With GGA-PBEsol, we obtain for monoclinic GaIn2Sc2N5 (space group #8) a cell volume V (20 atoms) of 228.0 Å³. Calculations on Mg2CuScS4 (space group I-42m) with MACE-MPA-0 (machine-learned potential) yield a cell volume V of 357.1 Å³ and a number of formula units Z of 2. With r²SCAN, we obtain for tetragonal SnNi2Sc2 (space group #127) a cell volume V (10 atoms) of 168.2 Å³. With r²SCAN, we obtain for tetragonal In3Au4Pt2Gd3 (space group #139) a cell volume V of 500.6 Å³ and a number of formula units Z of 2. Calculations on hexagonal PtLaGe (space group #187) with r²SCAN yield a cell volume V of 69.00 Å³ and a number of formula units Z of 1. Calculations on cubic PtMoTi2 (space group #225) with DFT-LDA yield a cell volume V (16 atoms) of 234.0 Å³ and a volume per atom of 14.63 Å³. Calculations on rhombohedral Ag3CuO2 (space group #166) with DFT-LDA yield a cell volume V (hexagonal axes) of 276.7 Å³ and a number of atoms in the cell of 18. With PET-OMat (a learned potential that was trained on PBE), at its own relaxed structure and not DFT's, we obtain for B2 AlSc (space group #221) a cell volume V (2 atoms) of 38.64 Å³. With GGA-PBE, we obtain for rhombohedral CrGaO3 (space group #161) a cell volume V (hexagonal axes, Z = 6) of 300.3 Å³ and a volume per atom of 10.01 Å³. Calculations on tetragonal CdZnSr4Si4O2S12 (space group #81) with MACE-MPA-0 (machine-learned potential) yield a cell volume V of 563.0 Å³, a number of formula units Z of 1 and a volume per atom of 23.46 Å³. With r²SCAN, we obtain for orthorhombic MgB2O4 (space group #43) a cell volume V (56 atoms) of 413.8 Å³. With DFT-LDA, we obtain for orthorhombic SnCoRhBaSi (space group #44) a cell volume V (Z = 2) of 203.7 Å³. With PW91, we obtain for tetragonal Li6HgAg (space group #123) a cell volume V (8 atoms) of 132.3 Å³ and a volume per atom of 16.54 Å³. With GGA-PBEsol, we obtain for hexagonal AlAu2Ca (space group #194) a cell volume V of 161.3 Å³ and a number of atoms in the cell of 8. With GGA-PBEsol, we obtain for Ag2HgGeS2Te2 (space group Ama2) a cell volume V of 851.9 Å³ and a number of atoms in the cell of 32. Calculations on orthorhombic CuNiLaCa (space group #38) with r²SCAN yield a cell volume V (8 atoms) of 185.7 Å³.